Calculated properties

compound & symmetry & case & method & remark & result \\
\hline
KYbSe2 & R-3m & - & r2SCAN+rVV10 & - & states at Fermi level with spin-orbit coupling 0.85 per eV per atom \\
ordered Ga$_{0.75}$Al$_{0.25}$Se & P6$_{3}$mc & - & r2SCAN+rVV10 and r2SCAN & signs depend on the cell's orientation & piezoelectric stress coefficient (e15) 0.00 C/m²; piezoelectric stress coefficient (e31) 0.03 C/m²; piezoelectric stress coefficient (e33) -0.07 C/m² \\
La5Al4 & C2/m & - & r²SCAN & - & bulk modulus 43 GPa \\
Na$_{2}$Cu$_{2}$B$_{12}$O$_{21}$ & C2/c & - & r²SCAN & - & hole mass (along b) 9.5 m_e \\
Ge$_{5}$Si$_{2}$C & Cmm2 & at 16 GPa & r²SCAN & - & lowest optical phonon at the zone centre (negative if imaginary) 76.62 cm⁻¹ \\
LaYSc2Zn2In2 & P-4m2 & - & r²SCAN & - & density 5.869 g/cm³; mean distance to the nearest neighbour 3.112 Å; lattice constant a 5.100 Å; lattice constant c 7.378 Å; mean distance from Y to its 8 nearest neighbours 3.084 Å; mean distance from La to its 8 nearest neighbours 3.213 Å \\
orthorhombic TiGe$_{2}$(010) covered by rhombohedral LiPb(11$\bar{2}$0) & - & - & r2SCAN+rVV10 & - & work of separation 1.22 J/m²; shortest distance across 2.57 Å; contact potential -0.86 eV \\
ordered RuSb$_{0.5}$As$_{1.5}$ & Pm & - & r2SCAN shifted to the HSE06 gap & - & refractive index at long wavelengths 4.28; electronic permittivity 18.3; refractive index at 589 nm 4.71; birefringence at long wavelengths 0.645; birefringence at 589 nm 0.740; onset of direct absorption at 1 per μm 1.26 eV \\
MgTi4(PO4)6 & R-3 & - & r²SCAN & - & highest phonon frequency 1290 cm-1; highest longitudinal phonon frequency at gamma 1289 cm-1; mean phonon frequency 507 cm-1; Debye temperature of the mean phonon frequency 972 K; widest phonon gap 250 cm-1; zero point energy 94.2 meV/atom \\
Cs$_{2}$BaV$_{2}$O$_{7}$ & R$\bar{3}$m & - & r²SCAN & - & hole mass (in the ab plane) 6.4 m_e \\
Y2PdAu & P4/mmm & - & r²SCAN & - & wavelength (dip in reflectance) 400 nm; reflectance (dip in reflectance) 20 % \\
2H-WSe2 & P63/mmc & - & r2SCAN+rVV10 and r2SCAN & - & electron Frohlich coupling 0.013; electron polaron binding 0.42 meV; electron polaron mass 0.50 m_e; hole Frohlich coupling 0.017; hole polaron binding 0.55 meV; hole polaron mass 0.83 m_e \\